Simulation summary

According to PET-OMat, harmonic, on a structure that the potential relaxed and DFT didn't, orthorhombic LaMnHfO5 [#55] has an ω_upper/ω_lower of the lowest phonon gap (MLIP, 1 if none) of 1.01, a ZPE (MLIP) of 59.3 meV atom⁻¹ and a vibrational entropy at 298 K by a learned potential of 173.6 J/(mol K).
According to PET-OMat, harmonic, on a structure that the potential relaxed and DFT didn't, Yb2MoN4 [Pnma] has an ω_upper/ω_lower of the lowest phonon gap (MLIP, 1 if none) of 1.08, a ZPE (MLIP) of 65.8 meV atom⁻¹ and a vibrational entropy at 298 K by a learned potential of 149.8 J/(mol K).